Computed values

MACE-MPA-0 (machine-learned potential) gives tetragonal TaCrN<sub>2</sub> in P4/mmm, #123 a volume of the conventional unit cell of 39.20 Å³ and a number of formula units Z of 1.

r²SCAN gives rhombohedral AgMg<sub>2</sub>O<sub>6</sub>Cl in R3, #146 a volume of the conventional unit cell (hexagonal axes) of 384.3 Å³, a number of atoms in the cell of 30 and a volume per atom of 12.81 Å³.

r²SCAN predicts that hexagonal Al<sub>2</sub>B<sub>2</sub>C in P6<sub>3</sub>/mmc, #194 has a volume of the conventional unit cell (10 atoms) of 90.10 Å³.

MACE-MPA-0 (machine-learned potential) predicts that Ta3Ru4Cu in Pmmm has a volume of the conventional unit cell (8 atoms) of 121.2 Å³ and a volume per atom of 15.15 Å³.

r²SCAN gives monoclinic ZrHfMg<sub>4</sub>O<sub>8</sub> in C2/m, #12 a volume of the conventional unit cell of 329.5 Å³, a number of atoms in the cell of 28 and a volume per atom of 11.77 Å³.

LDA predicts that In2AlGaP2As2 in Pm has a volume of the conventional unit cell of 187.3 Å³, a number of formula units Z of 1 and a volume per atom of 23.41 Å³.

PBEsol gives monoclinic GaAl<sub>2</sub>In<sub>2</sub>As<sub>4</sub>Sb in Cm, #8 a volume of the conventional unit cell of 521.6 Å³ and a number of atoms in the cell of 20.

r²SCAN gives orthorhombic Ga<sub>2</sub>MgS<sub>4</sub> in Cmcm, #63 a volume of the conventional unit cell (Z = 4) of 494.6 Å³ and a volume per atom of 17.66 Å³.

MACE-MPA-0 (machine-learned potential) gives rhombohedral AuCuO<sub>2</sub> in R-3m, #166 a volume of the conventional unit cell (hexagonal axes) of 175.1 Å³ and a number of atoms in the cell of 12.

PBEsol predicts that Ag2ZnSiO4 in I-4 has a volume of the conventional unit cell of 204.1 Å³ and a number of formula units Z of 2.

PBE predicts that BaMgOS in R3m has a volume of the conventional unit cell (hexagonal axes, 12 atoms) of 246.7 Å³.

PBEsol predicts that LiAlTe2 in I-42d has a volume of the conventional unit cell (Z = 4) of 472.6 Å³.